We ran N12 on Sc2HfZnN in P4/mmm, No. 123 and found that its unit cell volume is 81.46 Å³ and its number of atoms in the cell is 5. We ran hybrid DFT (HSE06) on Bi2Pa2NpHfO12 in Pm, No. 6 and found that its unit cell volume (Z = 1) is 236.9 Å³. We ran DFT (r2SCAN) on CdSiAsP in I212121, No. 24 and found that its unit cell volume (16 atoms) is 361.0 Å³. When HfZrN2 in P-6m2, No. 187 is calculated with DFT (PBEsol), the unit cell volume (4 atoms) is 47.55 Å³ and the volume per atom is 11.89 Å³. When SnGeSeTe in P4mm, No. 99 is calculated with optB88-vdW, the unit cell volume is 115.3 Å³, the number of formula units Z is 1 and the volume per atom is 28.83 Å³. When RbMgBi in P4/nmm, No. 129 is calculated with hybrid DFT (HSE06), the unit cell volume (Z = 2) is 216.5 Å³. We ran DFT (PBEsol) on Pt2CoAl2 in I4/mmm, No. 139 and found that its unit cell volume (10 atoms) is 139.8 Å³. When TiCu4Zn in F-43m, No. 216 is calculated with DFT (r2SCAN), the unit cell volume (Z = 4) is 307.2 Å³. We ran DFT (LDA) on potassium nitrate phase IV in Pnma, No. 62 and found that its unit cell volume is 278.5 Å³, its number of formula units Z is 4 and its volume per atom is 13.93 Å³. We ran vdW-DF2 on Sc4Ga2N in I4/mmm, No. 139 and found that its unit cell volume is 276.1 Å³ and its number of formula units Z is 2. When MnCo2Pb in Fm-3m, No. 225 is calculated with DFT (PBEsol), the unit cell volume (Z = 4) is 217.0 Å³. We ran DFT (r2SCAN) on cesium cobalt trichloride in P63/mmc, No. 194 and found that its unit cell volume (10 atoms) is 272.0 Å³. We ran DFT (PBEsol) on In3Ga2B2As7 in R3m, No. 160 and found that its unit cell volume (hexagonal axes) is 936.2 Å³ and its number of atoms in the cell is 42. When Sr3STe2 in P-3m1, No. 164 is calculated with PET-OMAD-S (machine-learned potential), the unit cell volume (6 atoms) is 195.4 Å³. When Pd4SiGe3 in R3 is calculated with DFT (PBE), the unit cell volume (hexagonal axes) is 379.1 Å³ and the number of formula units Z is 3. We ran DFT (PBE) on NiZnSSe in Cm, No. 8 and found that its unit cell volume (Z = 2) is 157.3 Å³ and its volume per atom is 19.66 Å³. We ran SevenNet-0 (machine-learned potential) on HfNiPb in F-43m, No. 216 and found that its unit cell volume (12 atoms) is 238.4 Å³. When K3Mo10O30 in C2/m, No. 12 is calculated with revTPSS, the unit cell volume is 1274 Å³ and the number of atoms in the cell is 86. When RbKAu2SeS in Amm2, No. 38 is calculated with PET-MAD-S 1.6 (machine-learned potential), the unit cell volume is 367.5 Å³ and the number of atoms in the cell is 12. When HfZrTi2O8 in C222, No. 21 is calculated with PET-MAD-S 1.6 (machine-learned potential), the unit cell volume (24 atoms) is 306.8 Å³ and the volume per atom is 12.78 Å³. When Zn2Sn2BiAsSb2 in P1 is calculated with AM05, the unit cell volume (8 atoms) is 249.3 Å³. We ran hybrid DFT (HSE06) on Sc3AlO6 in Ia-3 and found that its unit cell volume is 883.2 Å³ and its number of formula units Z is 8. We ran DFT (PBEsol) on La2ScTi in Pmm2, No. 25 and found that its unit cell volume is 105.4 Å³ and its number of formula units Z is 1. When Na3ScBr6 in P21/c is calculated with r2SCAN+rVV10, the unit cell volume (20 atoms) is 542.4 Å³ and the volume per atom is 27.12 Å³.